Calculated properties

At the r2SCAN meta-GGA level, KTlF$_4$ (space group #144) shows an energy above the hull (EAH) of 0.0 meV atom⁻¹, a cohesive energy E$_c$ of 3.49 eV/atom, a ρ$_{calc}$ of 5.54 g/cc and a ΔH$_f$ (incl. SOC) of -2.393 eV/atom. Experiment gives KTlF4 (P31) a density of 5.65 g/cm³ (measured density).
At the r2SCAN meta-GGA level, ZnWO$_4$ (space group #14) shows an energy above the hull (EAH) of 105 meV atom⁻¹, a cohesive energy E$_c$ of 5.50 eV/atom, a ρ$_{calc}$ of 7.80 g/cc and a ΔH$_f$ (incl. SOC) of -2.027 eV/atom. Experimentally, ZnWO4 (P2/c) has a formation enthalpy of -293 kcal/mol (298 K). Experimentally, ZnWO4 (sanmartinite (wolframite type), P2/c) has a density of 7.872 g/cm³ (298 K, X-ray density, X-ray diffraction).
At the r²SCAN+rVV10 level, Fr$_5$NpO$_6$ (space group #12) shows an energy above the hull (EAH) of 0.0 meV atom⁻¹, a ρ$_{calc}$ of 8.19 g/cc and a ΔH$_f$ (incl. SOC) of -2.185 eV/atom.
At the r2SCAN meta-GGA level, Na$_2$AgUS$_4$ (space group #10) shows an energy above the hull (EAH) of 29 meV atom⁻¹, a cohesive energy E$_c$ of 4.08 eV/atom, a ρ$_{calc}$ of 4.95 g/cc and a ΔH$_f$ (incl. SOC) of -1.302 eV/atom.
At the r2SCAN meta-GGA level, Fr$_2$Na$_3$H$_5$ (space group #12) shows an energy above the hull (EAH) of 37 meV atom⁻¹, a ρ$_{calc}$ of 3.83 g/cc and a ΔH$_f$ (incl. SOC) of -0.213 eV/atom.
At the r²SCAN+U level, CaCrP$_2$O$_7$ (space group #2) shows an energy above the hull (EAH) of 15 meV atom⁻¹ and a ρ$_{calc}$ of 3.37 g/cc.
According to r²SCAN+rVV10, AlS (space group #12) has an energy above the hull (EAH) of 99 meV atom⁻¹, a cohesive energy E$_c$ of 4.36 eV/atom and a ρ$_{calc}$ of 2.19 g/cc.
According to r2SCAN meta-GGA, RaGd2PdO5 (space group P4/mbm) has an energy above the hull (EAH) of 0.0 meV atom⁻¹, a cohesive energy E$_c$ of 5.95 eV/atom, a ρ$_{calc}$ of 9.21 g/cc and a ΔH$_f$ (incl. SOC) of -2.855 eV/atom.